{"formula": "AgZn2AlTe4", "sg": "I-42m", "case": "self-trapped electron", "xc": "r²SCAN+rVV10", "remark": "no self-trapped carrier was found", "trapping energy [eV]": 0.00}
{"formula": "CuInSiS4", "sg": "I-4, No. 82", "case": "electron self-trapping", "xc": "r²SCAN", "remark": "no self-trapped carrier was found", "trapping energy [eV]": 0.00}
{"formula": "ordered In0.25Al0.75N", "sg": "Cm, No. 8", "case": "electron self-trapping", "xc": "r²SCAN", "remark": "no self-trapped carrier was found", "trapping energy [eV]": 0.00}
{"formula": "ordered MgSe0.5S0.5", "sg": "R-3m, No. 166", "case": "hole trapped by its own lattice distortion", "xc": "r²SCAN", "remark": "no self-trapped carrier was found", "trapping energy [eV]": 0.00}
{"formula": "Bi2Mg4O9", "sg": "P-3c1", "case": "self-trapped hole", "xc": "r²SCAN", "trapping energy [eV]": 0.44, "level above valence band [eV]": 1.38, "distortion energy [eV]": 0.94}
{"formula": "ordered Mg0.2Cd0.8Se", "sg": "I-4, No. 82", "case": "hole trapped by its own lattice distortion", "xc": "r²SCAN+rVV10", "remark": "no self-trapped carrier was found", "trapping energy [eV]": 0.00}
{"formula": "K3Au3Sb2", "sg": "R-3m, No. 166", "case": "hole trapped by its own lattice distortion", "xc": "r²SCAN+rVV10", "remark": "no self-trapped carrier was found", "trapping energy [eV]": 0.00}
{"formula": "Ba2GaGeN", "sg": "P21/m, No. 11", "case": "electron self-trapping", "xc": "r²SCAN+rVV10", "remark": "no self-trapped carrier was found", "trapping energy [eV]": 0.00}